Computed values

LaYSe3 (Pmmn) by r2SCAN+rVV10 -> energy offset between the first and second valence bands 0.01 eV
C12H32N2O9 (C2) by r2SCAN+rVV10 -> energy offset between the first and second valence bands 0.05 eV